1. IrCa<sub>3</sub> [Cmcm, No. 63]: r2SCAN+rVV10 E_above_hull 19 meV/atom, cohesive energy E<sub>c</sub> 3.83 eV per atom, DOS at E<sub>F</sub> 0.55 per eV per atom, band-structure Sommerfeld coefficient γ<sub>band</sub> 5.20 mJ/(mol K²), theoretical density 4.51 g/cm³, ΔH<sub>f</sub> (incl. SOC) -0.244 eV per atom
2. Au<sub>5</sub>Ag<sub>2</sub>Ba<sub>4</sub> [P2/m, No. 10]: r²SCAN E_above_hull 47 meV/atom, cohesive energy E<sub>c</sub> 3.46 eV per atom, DOS at E<sub>F</sub> 0.29 per eV per atom, band-structure Sommerfeld coefficient γ<sub>band</sub> 7.5 mJ/(mol K²), theoretical density 8.77 g/cm³, ΔH<sub>f</sub> (incl. SOC) -0.619 eV per atom
3. Y<sub>8</sub>Ge<sub>3</sub>BiTe<sub>4</sub> [R-3m, No. 166]: r2SCAN+rVV10 E_above_hull 3 meV/atom, cohesive energy E<sub>c</sub> 5.15 eV per atom, DOS at E<sub>F</sub> 0.17 per eV per atom, band-structure Sommerfeld coefficient γ<sub>band</sub> 6.2 mJ/(mol K²), theoretical density 6.08 g/cm³, ΔH<sub>f</sub> (incl. SOC) -1.421 eV per atom
4. Cu5Zn8 with Ni on 2 of 10 Cu sites: r²SCAN relative volume of formation -3.75 %, enthalpy of formation from the elements -0.143 eV/atom, energy above competing phases 0.0015 eV/atom